- CaV2O(PO4)2 (No. 62): r2SCAN+U vibrational free energy (50 K) 88 meV/atom, vibrational free energy (100 K) 87 meV/atom, vibrational free energy (200 K) 80 meV/atom, vibrational free energy (298 K) 66 meV/atom, vibrational free energy (600 K) -7 meV/atom, vibrational free energy (1000 K) -156 meV/atom
- Cu2HgGeTeSe3 (No. 8): r2SCAN+rVV10 vibrational free energy (50 K) 23 meV/atom, vibrational free energy (100 K) 17 meV/atom, vibrational free energy (200 K) -9 meV/atom, vibrational free energy (298 K) -47 meV/atom, vibrational free energy (600 K) -205 meV/atom, vibrational free energy (1000 K) -474 meV/atom
- Nb2S9 (P-1): r2SCAN+rVV10 vibrational free energy (50 K) 48 meV/atom, vibrational free energy (100 K) 45 meV/atom, vibrational free energy (200 K) 31 meV/atom, vibrational free energy (298 K) 9 meV/atom, vibrational free energy (600 K) -100 meV/atom, vibrational free energy (1000 K) -302 meV/atom
- Mn3Co4Al (No. 139): r²SCAN vibrational free energy (50 K) 45 meV/atom, vibrational free energy (100 K) 44 meV/atom, vibrational free energy (200 K) 34 meV/atom, vibrational free energy (298 K) 14 meV/atom, vibrational free energy (600 K) -87 meV/atom, vibrational free energy (1000 K) -280 meV/atom
- NdCoSi3 (No. 107): r²SCAN vibrational free energy (50 K) 43 meV/atom, vibrational free energy (100 K) 41 meV/atom, vibrational free energy (200 K) 29 meV/atom, vibrational free energy (298 K) 6 meV/atom, vibrational free energy (600 K) -103 meV/atom, vibrational free energy (1000 K) -307 meV/atom
- Y3InO6 (No. 36): r²SCAN vibrational free energy (50 K) 59 meV/atom, vibrational free energy (100 K) 57 meV/atom, vibrational free energy (200 K) 47 meV/atom, vibrational free energy (298 K) 30 meV/atom, vibrational free energy (600 K) -62 meV/atom, vibrational free energy (1000 K) -241 meV/atom